DFT results

Within r²SCAN+D3(BJ), Sn2S3Te in P-3m1 is found to have a conventional cell volume of 308.3 Å³ and a number of atoms in the cell of 12.
Au4Ag4GaSn in C2 was studied in PBEsol, where its conventional cell volume equals 346.0 Å³ and its number of formula units Z equals 2.
CrGeRuO6 in P42nm was studied in r²SCAN+U, where its conventional cell volume equals 179.3 Å³ and its number of formula units Z equals 2.
Li2Hf(CN2)3 in R-3c was studied in r²SCAN, where its conventional cell volume (hexagonal axes) equals 825.1 Å³ and its number of atoms in the cell equals 72.
K2Ce(PO4)2 in I41/amd was studied in LDA, where its conventional cell volume (52 atoms) equals 802.9 Å³ and its volume per atom equals 15.44 Å³.
Mn2Os2O7 in I4122 was studied in r²SCAN, where its conventional cell volume (44 atoms) equals 499.4 Å³.
NiTaP2 in P63/mmc was studied in r²SCAN, where its conventional cell volume equals 111.7 Å³ and its number of atoms in the cell equals 8.
YbMn4Al8 in I4/mmm was studied in r²SCAN, where its conventional cell volume equals 402.5 Å³, its number of formula units Z equals 2 and its volume per atom equals 15.48 Å³.